{"formula": "Pt3Al4", "sg": "R-3m, No. 166", "xc": "DFT (PBEsol)", "unit cell volume (hexagonal axes) [Å³]": 322.9, "number of formula units Z": 3, "volume per atom [Å³]": 15.37}
{"formula": "C6Al2Cl10N2S4", "sg": "P-1", "xc": "HSE06+D3", "unit cell volume [Å³]": 553.6, "number of atoms in the cell": 24}
{"formula": "ZnTiTa2O8", "sg": "P2", "xc": "DFT (r2SCAN)", "volume of the unit cell [Å³]": 132.5, "number of formula units Z": 1}
{"formula": "LiRuBi2O6", "sg": "R3, No. 146", "xc": "DFT (r2SCAN)", "remark": "not the ground state", "unit cell volume (hexagonal axes) [Å³]": 377.2, "number of formula units Z": 3}
{"formula": "BaMgSe2O7", "sg": "Ama2, No. 40", "xc": "SevenNet-0+D3(BJ) (machine-learned potential)", "unit cell volume (44 atoms) [Å³]": 587.7}
{"formula": "KSrUBr6", "sg": "P-31c, No. 163", "xc": "r²SCAN+U", "unit cell volume (Z = 2) [Å³]": 722.0}
{"formula": "Cu3VSe2S2", "sg": "Cmm2, No. 35", "xc": "DFT (PBE)", "unit cell volume (16 atoms) [Å³]": 339.7}
{"formula": "Al2TaNbS8", "sg": "Immm, No. 71", "xc": "DFT (r2SCAN)", "unit-cell volume [Å³]": 478.0, "number of atoms in the cell": 24, "volume per atom [Å³]": 19.91}
{"formula": "WTiC", "sg": "R3m, No. 160", "xc": "SevenNet-l3i5 (machine-learned potential)", "unit cell volume (hexagonal axes) [Å³]": 113.7, "number of formula units Z": 3}
{"formula": "CsKAs2O4", "sg": "C2, No. 5", "xc": "DFT (r2SCAN)", "volume of the conventional unit cell [Å³]": 325.1, "number of formula units Z": 2}
{"formula": "NaCuC2", "sg": "P4/mmm, No. 123", "xc": "MACE-MPA-0 (machine-learned potential)", "volume of the conventional unit cell [Å³]": 70.97, "number of atoms in the cell": 4}
{"formula": "AlTe", "sg": "P63/mmc", "xc": "mBEEF", "unit-cell volume [Å³]": 194.3, "number of atoms in the cell": 8}
{"formula": "Gd2WO6", "sg": "Ccce", "xc": "r²SCAN+rVV10", "unit cell volume (36 atoms) [Å³]": 474.8, "volume per atom [Å³]": 13.19}
{"formula": "LiAcFeH6", "sg": "P3m1, No. 156", "xc": "hybrid DFT (HSE06)", "unit cell volume [Å³]": 88.67, "number of atoms in the cell": 9, "volume per atom [Å³]": 9.852}
{"formula": "CsSnP", "sg": "R3m, No. 160", "xc": "PBEsol+D3", "conventional cell volume (hexagonal axes) [Å³]": 283.5, "number of atoms in the cell": 9}
{"formula": "Tm3Ni6Al2", "sg": "Im-3m, No. 229", "xc": "DFT (PBE)", "unit cell volume (Z = 4) [Å³]": 688.6}